Crystal, Symmetry, Functional, Unit cell volume [Å³], Number of atoms in the cell
BiNbO₄, "C2/c, No. 15", r2SCAN+D3(BJ), 312.8, 24